formula, space group, case, lab value, functional, remark, result
C14H12CdN8S2, P-1, -, -, r²SCAN+rVV10, -, C44 11.2 GPa; C55 8.3 GPa; C66 7.1 GPa; C14 -3.0 GPa; C15 4.2 GPa; C16 -1.6 GPa
V2ScSr3O9, P-3m1, -, -, r²SCAN+U, -, "resistivity × MFP, worst axis 68.1 ×10⁻¹⁶ Ω m²; spin polarization P of the electric current 100 %"
Ni3CoScAs4, Pm, -, -, r²SCAN+rVV10, -, formation energy from the elements -0.50 eV/atom
Li2ZnGe, F-43m, -, -, r2SCAN, -, static εr 31.9
CoYB4, I4/mmm, -, -, r2SCAN, -, ε2^inter(3 eV) 9.9; ε2^inter(5 eV) 7.6
PbRb2O3, Pnma, Cr on the Pb site, -, r²SCAN with HSE06 band edges, further charges may be stable, zero-phonon transition energy for hole capture by the q = 0 defect 2.12 eV; reorganisation energy λ for hole capture by a centre of charge 0 0.53 eV; average phonon energy for hole capture in charge state 0 51 meV; lower bound on the Huang–Rhys factor S for hole capture in charge state 0 10.4; classical barrier for nonradiative hole capture in charge state 0 1.18 eV; peak photon energy emitted if hole capture by the 0 charge state is radiative 1.59 eV
chalcopyrite GaCuSe2, I-42d, "(100) biaxial strain, ε = -0.5%", unstrained GaCuSe2 (I-42d): band gap 1.6 eV, HSE06, -, calculated Eg (direct) 1.373 eV; strain-induced change in total energy 0.290 meV/atom; ⟨σ∥⟩ (tension positive) -0.429 GPa
GeTiO4, Cmmm, -, -, PET-OMAD-S+D3(BJ) (machine-learned potential), -, V/N 9.8 Å³/atom